Computed values

formula	symmetry	theory	reflectivity (450 nm) [%]	reflectivity (550 nm) [%]	reflectivity (633 nm) [%]	reflectivity (650 nm) [%]
tetragonal Au2AgAl	P4/mmm	DFT (r2SCAN)	76	83	81	80
LaRu4P4	P4/mmm	DFT (r2SCAN)	45	48	46	46
tetragonal CaPdAl5	P4/mmm	DFT (r2SCAN)	57	63	63	61
cubic Sc4Rh12P	Im-3m	DFT (r2SCAN)	52	52	59	60
Mg2RhZn	Pm	DFT (r2SCAN)	46	52	54	54
TiPdZn	P-3m1	DFT (r2SCAN)	44	56	58	58
orthorhombic TbPd2Si	Pnma	DFT (r2SCAN)	46	53	54	53
tetragonal La2IrPd3Sb4	P-4m2	DFT (r2SCAN)	44	47	49	48